Computed values

CsTlF4 (Pbcm), cobalt-for-thallium substitution / the study of a defect (r2SCAN, along one configuration coordinate) / FWHM of the defect emission band at room temperature 0.59 eV / Huang-Rhys factor of the defect 17.5